{"compound": "Sc2CrNi9", "space_group": "P4/mmm, no. 123", "system": "+0.5% uniaxial strain along [001]", "method": "PBEsol+DMFT", "electronic heat capacity coefficient γ [mJ/(mol K²)]": 52.16}
{"compound": "LaFeSi3", "space_group": "I4mm, no. 107", "system": "-1.5% uniaxial strain along [110]", "method": "PBEsol+DMFT", "electronic heat capacity coefficient γ [mJ/(mol K²)]": 5.865}
{"compound": "TiTaNb(100) surface", "space_group": "I4mm, no. 107", "system": "4.9 Å film", "method": "PBEsol+DMFT", "electronic heat capacity coefficient γ [mJ/(mol K²)]": 10.137}
{"compound": "ordered Hf0.25Ti0.75N", "space_group": "Pmm2, no. 25", "method": "PBEsol+DMFT", "electronic heat capacity coefficient γ [mJ/(mol K²)]": 1.706}
{"compound": "Ti4C5", "space_group": "I4/m, no. 87", "method": "PBEsol+DMFT", "electronic heat capacity coefficient γ [mJ/(mol K²)]": 8.424}
{"compound": "FeB2", "space_group": "Pmmn", "method": "PBEsol+DMFT", "electronic heat capacity coefficient γ [mJ/(mol K²)]": 2.391}
{"compound": "Ni3Co", "space_group": "P63/mmc", "method": "PBEsol+DMFT", "electronic heat capacity coefficient γ [mJ/(mol K²)]": 97.96}
{"compound": "CoAl (cobalt monoaluminide)", "space_group": "P3m1, no. 156", "system": "(11-20) slab, 5.3 Å film", "method": "PBEsol+DMFT", "electronic heat capacity coefficient γ [mJ/(mol K²)]": 28.14}
{"compound": "LaNiAs2", "space_group": "P4/nmm", "system": "+2% biaxial strain in the (001) plane", "method": "PBEsol+DMFT", "electronic heat capacity coefficient γ [mJ/(mol K²)]": 7.172}
{"compound": "TiIrGe", "space_group": "P-6m2", "method": "PBEsol+DMFT", "electronic heat capacity coefficient γ [mJ/(mol K²)]": 5.403}
{"compound": "cubic perovskite BaMoO3", "space_group": "Pm-3m, no. 221", "system": "-0.5% uniaxial strain along [001]", "method": "PBEsol+DMFT", "electronic heat capacity coefficient γ [mJ/(mol K²)]": 8.280}
{"compound": "MoPt7", "space_group": "I4/mmm, no. 139", "method": "PBEsol+DMFT", "electronic heat capacity coefficient γ [mJ/(mol K²)]": 29.264}